Simulation summary

compound  space group  case  method  remark  result
Mo1 P1  P6̄m2, no. 187  +1.6% strain applied along the [11̄00] axis  DFT (LDA)  -  lowest zone-centre optic mode frequency (negative when imaginary) 410.1 cm-1
Ge4 Pd4 Pt5  I4/m, no. 87  -  DFT (r2SCAN)  -  bare Drude plasma energy 3.75 eV; smallest principal Drude plasma energy ħω_p 3.50 eV; lowest plasmon excitation energy 18.65 eV; −ε_1/ε_2 at 633 nm 0.08; opaque-surface solar absorptance α_sol 42 %; daylight transmittance of a 10 nm film 29 %
Cl9 Fe2 K3 Tl1  Cm, no. 8  -  r2SCAN+U+rVV10  -  magnetic moment per atom 0.1 μB per atom
Ru3 Sc4 Sn1  R3̄m, no. 166  -  DFT (r2SCAN)  -  Sc 3d partial density of states at the Fermi level per eV per Sc atom 0.43; Ru 4d partial density of states at the Fermi level per eV per Ru atom 0.30; Sn 5s partial density of states at the Fermi level per eV per Sn atom 0.027; Sn 5p partial density of states at the Fermi level per eV per Sn atom 0.20
CuGa3P2Se2  P-4m2  Cu 2p core level, reference: copper, in space group 225  DFT (r2SCAN)  -  binding energy E_B (E_VBM = 0) 932.34 eV; core-level shift (CLS) -0.36 eV; initial-state core-level shift -1.41 eV; screening contribution to ΔE_B 1.05 eV
Ag1 La1 O1 S1  P4/nmm, no. 129  (101) surface, terminated by La over AgO, from the bulk band edges  DFT (r2SCAN)  -  E_vac − E_CBM 1.9 eV
SrRh2Sb  R-3m  -  DFT (r2SCAN)  -  number of electrons in occupied 4d states per Rh atom 8.7; band center ε_4d − E_F of occupied Rh states -2.16 eV; number of electrons in occupied 5s states per Sb atom 1.6; band center ε_5s − E_F of occupied Sb states -10.41 eV; number of electrons in occupied 5p states per Sb atom 3.6; band center ε_5p − E_F of occupied Sb states -3.86 eV
B8 MgTe  -  tellurium vacancy (V_Te), in the growth limit that most favours this defect  r2SCAN+rVV10 with HSE06 band edges  further charges may be stable  midgap formation energy 0.52 eV
Ni9 O14  P1̄, no. 2  -  r2SCAN+U  -  heat of formation -0.9 eV per atom
Cr1 Mg30 O32 Ti1  P4/mmm, no. 123  -  r2SCAN+U  -  volume 9 Å^3/atom
VO(AsO4)  Cc  -  DFT (r2SCAN)  -  shear modulus μ 37.0 GPa; modulus of elasticity in tension 89.9 GPa; Poisson ratio 0.21; D_calc 3.91 g cm⁻³; bulk modulus under hydrostatic loading 40.6 GPa; universal anisotropy index (5G_V/G_R + K_V/K_R − 6) 2.1
I1 In1 Ni1 O6  P4₂nm, no. 102  -  DFT (r2SCAN)  -  size of the spin moment per nickel atom with spin-orbit interaction included 1.65 μ_B
Hf3MnIr2  P4/mmm  -  DFT (r2SCAN)  -  magnetic moment per atom 0.0 μB per atom
RbLi2PSe4  I-42m  -  r2SCAN + spin-orbit coupling  -  split-off energy Δ_so 0.20 eV; VB spin splitting 25 meV; valence-band spin-splitting strength α_v 0.27 eV Å; conduction-electron spin splitting 0.00 meV
MgZr5Ru4  P4/mmm  -  DFT (r2SCAN)  -  absorptive part ε_2 of the interband dielectric function averaged from 800 to 2500 nm 42
B6 W1  R3̄m, no. 166  -  DFT (r2SCAN)  -  E_compound − E_competing phases 85 meV per atom; E_coh 6.54 eV per atom; N(E_F) 0.20 per eV per atom
Ni2 Rh1 Ti1  P4/mmm, no. 123  -  r2SCAN + spin-orbit coupling  -  spin magnetization μ₀M 0.17 T
As1 Au1 Cs1 Rb1  P2₁/m, no. 11  -  r2SCAN+rVV10  -  E_hull 1 meV per atom; E_coh 2.72 eV per atom; D_calc 6.04 g cm⁻³; formation energy E_f calculated with spin–orbit coupling (SOC) -0.597 eV per atom
BaZrGe2O7  C2  at 300 K  DFT (r2SCAN)  -  median mean free path of heat carriers 16 nm; v_median of heat-carrying phonons 2.7 km s⁻¹; median lifetime of the phonons responsible for heat conduction 4.9 ps
O11 U1 W3  Pmma, no. 51  -  r2SCAN+U  -  size of the spin moment per uranium atom with spin-orbit interaction included 0.75 μ_B; total spin magnetization with SOC 1.73 μB per formula unit
As1 Cd1 Rb1  P4/nmm, no. 129  -  r2SCAN+rVV10  -  heat of formation -0.5 eV per atom
C20H13N3S  P-1  -  r2SCAN+rVV10  -  E_hull 224 meV per atom; E_coh 5.40 eV per atom; D_calc 1.44 g cm⁻³
In1 Ir1 Ni1  C2/m, no. 12  -  DFT (r2SCAN)  -  E_form of the lowest-energy stoichiometric antisite pair 0.19 eV
amorphous Hf-Sc-Si-O-N (cation ratio Hf:Sc:Si = 75:20:5, N/(N+O) = 0.5)  -  -  r2SCAN+rVV10  a learned potential made the glass; this method failed its lab check; its conductivities tend to be low  thermal conductivity at 100 K from Allen-Feldman theory 0.385 W/m-K; thermal conductivity at 150 K from Allen-Feldman theory 0.527 W/m-K; thermal conductivity at 200 K from Allen-Feldman theory 0.638 W/m-K; thermal conductivity at 250 K from Allen-Feldman theory 0.721 W/m-K; thermal conductivity at 400 K from Allen-Feldman theory 0.857 W/m-K; thermal conductivity at 500 K from Allen-Feldman theory 0.899 W/m-K
Cu3 Mg1 Ni4 O12  Im3̄, no. 204  -  r2SCAN+U  -  Drude plasma energy ħΩ_p 2.58 eV; rms Fermi velocity ⟨v_F²⟩^(1/2) 3.61 ×10⁵ m/s; ρ·λ 27.4 ×10⁻¹⁶ Ω m²; spin polarization of the current 100 %
Br4 K2 Te1  I4/mmm, no. 139  -  PET-MAD-S 1.6 (machine-learned potential)  -  volume 36 Å^3/atom
In2 Y3 Zn3  Cmcm, no. 63  -  DFT (r2SCAN)  -  saturation magnetization 0.038 T; spin polarization at the Fermi level 22 %
Ti₅Si₄(001) (P4₁2₁2)/MgCu₂(100) (Fd3̄m) junction  -  -  r2SCAN+rVV10  -  work of separation (WoS) 3.34 J/m²; shortest interatomic distance across the interface 2.31 angstrom; V_CPD -0.64 eV
As4 Cd1 In2 Si1  I4̄, no. 82  -  r2SCAN+rVV10  -  heat of formation -0.3 eV per atom
Au1 In1 O2  R3̄m, no. 166  -  WC  -  volume 15 Å^3/atom
Ni1 Ta1 Te2  P2₁/c, no. 14  -  r2SCAN+rVV10  -  heat of formation -0.4 eV per atom
B1 Cr1 O4 Pb1  Pnma, no. 62  -  r2SCAN+U  -  average frequency weighted by the Pb partial VDOS 92 cm-1; average frequency weighted by the Cr partial VDOS 324 cm-1; average frequency weighted by the B partial VDOS 885 cm-1; average frequency weighted by the O partial VDOS 500 cm-1